Compound  Space group  Method  Result
Y3MnCo8  R3m  r²SCAN  zz component of the Mn electric-field-gradient tensor in its principal axis system 0.29 ×10²¹ V/m²; EFG asymmetry parameter η at the Mn site 0.00; magnitude of CQ(Mn) 2.34 MHz; max. NQR freq. (Mn) 0.701 MHz
MnPt15In4 intermetallic  P4/mmm, No. 123  r²SCAN  zz component of the Mn electric-field-gradient tensor in its principal axis system -0.35 ×10²¹ V/m²; EFG asymmetry parameter η at the Mn site 0.00; magnitude of CQ(Mn) 2.82 MHz; max. NQR freq. (Mn) 0.847 MHz
scandium plutonium bromide (ScPuBr4)  P-1, No. 2  r2SCAN+rVV10  zz component of the Sc electric-field-gradient tensor in its principal axis system -2.42 ×10²¹ V/m²; EFG asymmetry parameter η at the Sc site 0.79; magnitude of CQ(Sc) 12.8 MHz; max. NQR freq. (Sc) 2.57 MHz
Sr2YAu2  P4/mbm  r²SCAN  zz component of the Sr electric-field-gradient tensor in its principal axis system -4.34 ×10²¹ V/m²; EFG asymmetry parameter η at the Sr site 0.07; magnitude of CQ(Sr) 32.0 MHz; max. NQR freq. (Sr) 5.33 MHz; zz component of the Y electric-field-gradient tensor in its principal axis system 4.20 ×10²¹ V/m²; EFG asymmetry parameter η at the Y site 0.00
Ti2Fe4GaAl intermetallic  P4/mmm, No. 123  r²SCAN  zz component of the Al electric-field-gradient tensor in its principal axis system 0.35 ×10²¹ V/m²; EFG asymmetry parameter η at the Al site 0.99; magnitude of CQ(Al) 1.25 MHz; max. NQR freq. (Al) 0.332 MHz
Y2MoO3(SeO3)3  P-1, No. 2  r²SCAN  zz component of the Mo electric-field-gradient tensor in its principal axis system 10.1 ×10²¹ V/m²; EFG asymmetry parameter η at the Mo site 0.72; magnitude of CQ(Mo) 5.38 MHz; max. NQR freq. (Mo) 1.49 MHz
HgN2I2  C2/m, No. 12  r2SCAN+rVV10  zz component of the N electric-field-gradient tensor in its principal axis system -11.5 ×10²¹ V/m²; EFG asymmetry parameter η at the N site 0.00; magnitude of CQ(N) 5.70 MHz; max. NQR freq. (N) 4.28 MHz; zz component of the I electric-field-gradient tensor in its principal axis system -12.0 ×10²¹ V/m²; EFG asymmetry parameter η at the I site 0.78
tantalum ruthenium phosphide (TaRuP)  Pnma, No. 62  r²SCAN  zz component of the Ta electric-field-gradient tensor in its principal axis system -13.7 ×10²¹ V/m²; EFG asymmetry parameter η at the Ta site 0.24; magnitude of CQ(Ta) 1048 MHz; max. NQR freq. (Ta) 223 MHz; zz component of the Ru electric-field-gradient tensor in its principal axis system -1.50 ×10²¹ V/m²; EFG asymmetry parameter η at the Ru site 0.67
Y2Te2S  Ibam, No. 72  r2SCAN+rVV10  zz component of the Y electric-field-gradient tensor in its principal axis system -5.27 ×10²¹ V/m²; EFG asymmetry parameter η at the Y site 0.31; zz component of the Te electric-field-gradient tensor in its principal axis system 6.52 ×10²¹ V/m²; EFG asymmetry parameter η at the Te site 0.97; zz component of the S electric-field-gradient tensor in its principal axis system -3.43 ×10²¹ V/m²; EFG asymmetry parameter η at the S site 0.45
Y4Mg3Ag intermetallic  P4/mmm, No. 123  r²SCAN  zz component of the Ag electric-field-gradient tensor in its principal axis system -3.35 ×10²¹ V/m²; EFG asymmetry parameter η at the Ag site 0.00
K2Ag2US4  C2/m  r²SCAN  zz component of the K electric-field-gradient tensor in its principal axis system -0.81 ×10²¹ V/m²; EFG asymmetry parameter η at the K site 0.63; magnitude of CQ(K) 1.19 MHz; max. NQR freq. (K) 0.631 MHz; zz component of the Ag electric-field-gradient tensor in its principal axis system 2.70 ×10²¹ V/m²; EFG asymmetry parameter η at the Ag site 0.44
bismuth antimonide (BiSb9)  Cm, No. 8  r2SCAN+rVV10  zz component of the Bi electric-field-gradient tensor in its principal axis system -7.90 ×10²¹ V/m²; EFG asymmetry parameter η at the Bi site 0.88; magnitude of CQ(Bi) 80.6 MHz; max. NQR freq. (Bi) 12.6 MHz
Ti2NiGa3 intermetallic  Pmm2, No. 25  r²SCAN  zz component of the Ni electric-field-gradient tensor in its principal axis system 2.99 ×10²¹ V/m²; EFG asymmetry parameter η at the Ni site 0.33; magnitude of CQ(Ni) 11.7 MHz; max. NQR freq. (Ni) 5.96 MHz
TiNb4Al intermetallic  P21/m, No. 11  r²SCAN  zz component of the Ti electric-field-gradient tensor in its principal axis system 0.75 ×10²¹ V/m²; EFG asymmetry parameter η at the Ti site 0.23; magnitude of CQ(Ti) 4.46 MHz; max. NQR freq. (Ti) 0.951 MHz; zz component of the Al electric-field-gradient tensor in its principal axis system -0.53 ×10²¹ V/m²; EFG asymmetry parameter η at the Al site 0.48
gallium aluminum antimonide (Ga7AlSb8)  F-43m, No. 216  r2SCAN+rVV10  zz component of the Al electric-field-gradient tensor in its principal axis system 0.00 ×10²¹ V/m²
strontium lanthanum platinum germanide (SrLaPt2Ge4)  Amm2, No. 38  r²SCAN  zz component of the Sr electric-field-gradient tensor in its principal axis system 2.05 ×10²¹ V/m²; EFG asymmetry parameter η at the Sr site 0.21; magnitude of CQ(Sr) 15.2 MHz; max. NQR freq. (Sr) 2.52 MHz; zz component of the La electric-field-gradient tensor in its principal axis system 3.85 ×10²¹ V/m²; EFG asymmetry parameter η at the La site 0.60